Task: estimate the LDA result for hexagonal SiC (carborundum) (space group P-6m2, #187).
Answer: unit cell volume 52.29 Å³ and number of formula units Z 2

Q: What does r²SCANh give for Hg2SSe (space group I-42d)?
A: The unit cell volume is 441.6 Å³ and the number of formula units Z is 4.

Task: estimate the MACE-MPA-0 (machine-learned potential) result for hexagonal TaRuCo (space group P6_3/mmc, #194).
Answer: unit cell volume (6 atoms) 84.41 Å³

Q: What does LDA give for Pb6Te3Se2S (space group Pmm2)?
A: The unit cell volume is 350.6 Å³ and the number of formula units Z is 1.

Task: estimate the PET-MAD-S 1.6 (machine-learned potential) result for wurtzite magnesium telluride.
Answer: unit cell volume (4 atoms) 135.3 Å³

Q: What does rev-vdW-DF2 give for rhombohedral Pt2S3 (platinum sesquisulfide) (space group R-3m, #166)?
A: The unit cell volume (hexagonal axes) is 534.7 Å³ and the number of atoms in the cell is 30.

Q: What does r²SCAN give for orthorhombic PrRe4Si2 (space group Cmmm, #65)?
A: The unit cell volume is 241.2 Å³ and the number of formula units Z is 2.

Task: estimate the PET-OMAD-S (machine-learned potential) result for NbMo5 (space group Cmmm).
Answer: unit cell volume (Z = 2) 187.8 Å³